Computed values

Compound; Symmetry; Method; Remark; Result
trigonal Ga2AlP2As; P3m1; GFN1-xTB (tight binding); -; "unit cell volume 134.0 Å³; number of formula units Z 1"
Eu2YbCoC4; C2/m; r2SCAN meta-GGA; -; "cell volume V 252.0 Å³; number of atoms in the cell 16"
monoclinic CsKCdO2; C2/m; r2SCAN meta-GGA; -; "conventional cell volume 463.6 Å³; number of formula units Z 4"
trigonal Rh2NiIn3; P-3m1; r2SCAN meta-GGA; -; "cell volume (12 atoms) 193.2 Å³; volume per atom 16.10 Å³"
tetragonal ZrTaCu2; P4mm; DFT (PBEsol); -; "unit-cell volume 187.3 Å³; number of atoms in the cell 12"
Co2PtSi6; Immm; MACE-MPA-0 (machine-learned potential); -; "unit cell volume 251.5 Å³; number of formula units Z 2"
27R-carborundum; R3m; r2SCAN meta-GGA; -; unit cell volume (hexagonal axes, Z = 27) 557.8 Å³
NiAs-type rhodium monotelluride; -; r2SCAN meta-GGA; -; volume of the unit cell (Z = 2) 79.92 Å³
tetragonal Mg2TiFeRh4; P4/mmm; r2SCAN meta-GGA; -; "volume of the unit cell 113.3 Å³; number of formula units Z 1"
tetragonal Pt4GeSi; P4/mmm; HISS; -; volume of the unit cell (6 atoms) 94.45 Å³
tetragonal CsRb4AuSn4; I-4; r2SCAN meta-GGA; -; "unit cell volume 900.8 Å³; number of atoms in the cell 20"
monoclinic Co2Ni8Ir; C2/m; r2SCAN meta-GGA; -; "conventional cell volume 241.3 Å³; number of formula units Z 2"
ZrAgIn; F-43m; SG4; -; "unit cell volume 264.2 Å³; number of atoms in the cell 12"
tetragonal BaSr2In3; P4/mmm; PET-OMat-S (machine-learned potential); doubtful: it relaxed to a cell whose proportions differ from the given one's by over 8%; "cell volume 213.7 Å³; number of atoms in the cell 6; volume per atom 35.62 Å³"
rhombohedral TiNBr (titanium nitride bromide); R-3m; rev-vdW-DF2; -; unit cell volume (hexagonal axes, 18 atoms) 291.5 Å³
BaRh2Be2; I4/mmm; r2SCAN meta-GGA; -; unit cell volume (Z = 2) 170.4 Å³
trigonal Ag4F3; P-3m1; r2SCAN+rVV10; -; "unit-cell volume (7 atoms) 98.21 Å³; volume per atom 14.03 Å³"
monoclinic Ca4Rh8P7; P21/m; r2SCAN meta-GGA; -; unit cell volume (Z = 2) 636.9 Å³
monoclinic BaSrGa2Se5; C2/c; r2SCAN meta-GGA; -; "cell volume V 1153 Å³; number of atoms in the cell 36"
trigonal Si11C; P3m1; optB88-vdW; -; unit-cell volume (Z = 1) 225.5 Å³
tetragonal YScCu2; P4/mmm; HSEsol; -; cell volume (Z = 1) 74.28 Å³
hexagonal MgGeO2; P63mc; r2SCAN+rVV10; -; "volume of the conventional unit cell (Z = 2) 109.4 Å³; volume per atom 13.68 Å³"
hexagonal Al3C2N; P63mc; r2SCAN meta-GGA; -; unit cell volume (12 atoms) 128.0 Å³
orthorhombic MgZn3SSe3; Pmm2; PET-MAD-S 1.6 (machine-learned potential); -; cell volume V (8 atoms) 181.7 Å³